DFT results

r²SCAN gives AgCa<sub>2</sub>Si in P2<sub>1</sub>/m a volume of 26 Å³/atom.
GGA-PBEsol gives Ba2Ga3Si in P6/mmm (-2% biaxial strain in the (11-20) plane) a volume of 26 Å³/atom.
GGA-PBEsol predicts that Ga<sub>4</sub>BSb<sub>5</sub> in I-4 has a volume of 26 Å³/atom.
PET-OMat-S (machine-learned potential) predicts that Pd<sub>2</sub>Nb in Immm (under biaxial strain of -2% in the (100) plane) has a volume of 16 Å³/atom.
vdW-DF3-opt1 predicts that Ru5CuAl6 in Cmmm has a volume of 13 Å³/atom.
PET-OMat-S (machine-learned potential) predicts that CaO<sub>2</sub> in Immm (under 2.5 GPa pressure) has a volume of 13 Å³/atom.
MACE-MPA-0 (machine-learned potential) predicts that In<sub>2</sub>CuSnNi<sub>2</sub> in P3m1 has a volume of 18 Å³/atom.
r2SCANh gives FeCuBi<sub>2</sub>O<sub>6</sub> in R3 a volume of 12 Å³/atom.
r²SCAN predicts that In<sub>2</sub>Mg<sub>6</sub>N in P4/mmm has a volume of 19 Å³/atom.
r²SCAN predicts that ZnLa<sub>2</sub>P<sub>4</sub> in P-4m2 has a volume of 22 Å³/atom.
HSE06+D3(BJ) gives AuHfCl<sub>6</sub> in P-1 a volume of 24 Å³/atom.
vdW-DF3-opt2 predicts that Al<sub>3</sub>NPAs in P3m1 (under 8 GPa pressure) has a volume of 17 Å³/atom.